Simulation summary

## Fe6Pd5Au (space group Immm, orthorhombic)
r2SCAN meta-GGA results
plasma frequency ωp: 6.20 eV
rms electron group velocity at EF: 5.87 ×10⁵ m/s
electrical resistivity times electron MFP: 9.54 ×10⁻¹⁶ Ω m²
min. plasma freq.: 6.09 eV
maximum plasma energy ħω_p: 6.32 eV
ρ × λ (best axis): 8.89 ×10⁻¹⁶ Ω m²

## Ag2MnSnS4 (space group I-42m)
r2SCAN meta-GGA results
one-dimensional r.m.s. amplitude of vibration of silver atoms at 0 K: 0.058 angstrom
one-dimensional r.m.s. amplitude of vibration of manganese atoms at 0 K: 0.053 angstrom
one-dimensional r.m.s. amplitude of vibration of tin atoms at 0 K: 0.041 angstrom
one-dimensional r.m.s. amplitude of vibration of sulfur atoms at 0 K: 0.056 angstrom